Simulation summary

- ScAu₄ (space group I4/m): r²SCAN relative increase in electrical resistivity with temperature at 300 K 0.35 % per K, electrical resistivity at 77 K 2.2 uOhm cm, 8 nm wire resistivity at 300 K along the best of three axes 27 uOhm cm, current-weighted electron mean free path at 300 K 16 nm, τ_Drude (300 K) 19 fs, electron thermal conductivity ke at 300 K (WF law) 66 W m⁻¹ K⁻¹
- NbRh₂ (space group Pnma): r²SCAN density of states at the Fermi energy 0.68 per eV per atom
- LaY₂BiTa₂O₁₂ (space group P2/c): r²SCAN r2SCAN-calculated ε_inf 4.56
- rhombohedral RbLaSe₂(0001) on a hexagonal WSe₂(0001) substrate: r2SCAN+rVV10 W_sep 0.206 J m-2, shortest interfacial contact distance 3.45 Å, interface dipole (ID) -1.71 eV
- Pt₂ZrGa (space group P6₃/mmc): r²SCAN volume-normalised absorption cross-section of a small spherical particle in water over 400–700 nm 9.0 μm²/μm³, volume-normalised absorption cross-section of a small spherical particle in water over 700–1350 nm 6.9 μm²/μm³
- Mg₂Sn (magnesium stannide) (space group Pnma): r²SCAN spectral reflectance R(λ) at 450 nm 69 %, spectral reflectance R(λ) at 550 nm 62 %, spectral reflectance R(λ) at 633 nm 58 %, spectral reflectance R(λ) at 650 nm 57 %
- GdLuCu₂O₂S₂ (space group P4mm): r²SCAN electron occupation of the 4f subshell per lutetium atom 14, VBM-referenced center of mass of the occupied Lu 4f partial DOS -4.14 eV, electron occupation of the 3d subshell per copper atom 9.8, VBM-referenced center of mass of the occupied Cu 3d partial DOS -2.12 eV, electron occupation of the 2p subshell per oxygen atom 4.8, VBM-referenced center of mass of the occupied O 2p partial DOS -3.93 eV
- alpha-samarium(III) sulfide (space group Pnma), temp. 600 K: r²SCAN phonon thermal conductivity in the a direction inside one 100 nm grain 1.1 W m⁻¹ K⁻¹, intragrain lattice thermal conductivity along b for a grain size of 100 nm 1.7 W m⁻¹ K⁻¹, intragrain lattice thermal conductivity along c for a grain size of 100 nm 0.89 W m⁻¹ K⁻¹
- Sb4Se3 (space group R-3m), +2% uniaxial strain along [1-100], other dimensions held: MACE-MPA-0+D3(BJ) (machine-learned potential) frequency of the lowest Γ-point optical mode (negative values denote imaginary frequencies) 40.13 cm-1
- ordered Cd₀.₇₅Zn₀.₂₅Te (space group I-42m), interstitial H atom: DD-RSH-CAM charge-state transition level (+/−) referenced to the VBM 1.35 eV, charge-state transition level (+/−) under the CBM 0.77 eV
- Y2O3 (space group Ia-3), B migration by the interstitial mechanism, bixbyite, charge +3: r²SCAN E_mig for 3D diffusion 2.25 eV
- Cu(AsF₆)F (space group Imma): r2SCAN and HSE06 frequency of the strongest IR mode 607 cm-1, IR intensity of the most intense mode 565 km/mol, total infrared intensity 1992 km/mol, highest polar LO phonon frequency 792 cm-1